DFT results

At the r²SCAN level, the (001) intermetallic YIrAl surface (No. 62) (Y-terminated, with Ir beneath) shows a work function of 3.0 eV. At the LDA level, the (110) intermetallic Mn2CoSn surface (No. 216) (8.4 Å thick film) shows a work function of 4.7 eV. At the r²SCAN level, the (111) surface plane of HoRu2B2 (holmium ruthenium boride) (No. 70) shows a work function of 3.5 eV. At the RPBE level, the (30-1) surface plane of Ni5B2 (nickel boride) (No. 15) (nonmagnetic calculation) shows a work function of 4.7 eV. According to r²SCAN, the (110) intermetallic Ca5Au3 surface (No. 140) (terminated by half a layer of Ca4Au2, with Au beneath) has a work function of 2.7 eV. At the r²SCAN level, the (112) surface of MoMn2B4 (Immm) shows a work function of 4.8 eV. At the r2SCAN+rVV10 level, the (023) surface plane of Ti4GaC2 (titanium gallium carbide) (No. 63) shows a work function of 3.8 eV. According to r²SCAN, the (001) intermetallic YPd surface (No. 62) has a work function of 3.2 eV.